AgZn₈ in C2/m, no. 12 by DFT-r2SCAN => mean Bader basin volume (Ag) 17.6 Å³, mean Bader basin volume (Zn) 14.0 Å³
Cu₆WSiSe₈ in F-43m, no. 216 by r2SCAN+rVV10 => formation energy -0.35 eV/atom